Compound  Space group  Theory  Cell volume V (Z = 8) [Å³]  Volume per atom [Å³]
tetragonal CrOF  I4_1md, no. 109  r2SCAN+rVV10  292.1  12.17